Calculated properties

MnInAlS4 (I-4), at 600 K by r2SCAN => median free path of the heat carriers 59 nm, v_median of heat-carrying phonons 2.4 km s⁻¹, median phonon lifetime (heat-carrying modes) 23 ps
Al4Cr2O9 (P-3c1), at T = 600 K by r2SCAN+U => median free path of the heat carriers 30 nm, v_median of heat-carrying phonons 5.6 km s⁻¹, median phonon lifetime (heat-carrying modes) 5.0 ps
Mn2CrSbO6 (P21/c), at T = 300 K by r2SCAN+U => median free path of the heat carriers 47 nm, v_median of heat-carrying phonons 3.5 km s⁻¹, median phonon lifetime (heat-carrying modes) 12 ps
BaSrGaGeN (P21/m), at T = 300 K by r2SCAN+rVV10 => median free path of the heat carriers 31 nm, v_median of heat-carrying phonons 2.2 km s⁻¹, median phonon lifetime (heat-carrying modes) 13 ps
MgGeO3 ilmenite, at T = 600 K by r2SCAN => median free path of the heat carriers 24 nm, v_median of heat-carrying phonons 4.3 km s⁻¹, median phonon lifetime (heat-carrying modes) 4.8 ps
Ba6TeSe2S3 (C2/m), at 600 K by r2SCAN+rVV10 => median free path of the heat carriers 20 nm, v_median of heat-carrying phonons 1.8 km s⁻¹, median phonon lifetime (heat-carrying modes) 9.8 ps
TiRuRhAl (F-43m), at 300 K by r2SCAN => median free path of the heat carriers 48 nm, v_median of heat-carrying phonons 3.3 km s⁻¹, median phonon lifetime (heat-carrying modes) 15 ps
DySI (Pmmn), at 600 K by r2SCAN+rVV10 => median free path of the heat carriers 4.2 nm, v_median of heat-carrying phonons 1.6 km s⁻¹, median phonon lifetime (heat-carrying modes) 3.1 ps
Ag2Ga2Te3S (C2), at 300 K by r2SCAN+rVV10 => median free path of the heat carriers 11 nm, v_median of heat-carrying phonons 1.5 km s⁻¹, median phonon lifetime (heat-carrying modes) 7.1 ps
BaP8 (P-1), at T = 600 K by r2SCAN => median free path of the heat carriers 33 nm, v_median of heat-carrying phonons 2.6 km s⁻¹, median phonon lifetime (heat-carrying modes) 11 ps
Ba2MnTiO6 (R-3m), at T = 300 K by r2SCAN+U => median free path of the heat carriers 45 nm, v_median of heat-carrying phonons 3.1 km s⁻¹, median phonon lifetime (heat-carrying modes) 13 ps
CaSi2B2O8 (P-1), at T = 600 K by r2SCAN => median free path of the heat carriers 2.2 nm, v_median of heat-carrying phonons 4.1 km s⁻¹, median phonon lifetime (heat-carrying modes) 0.64 ps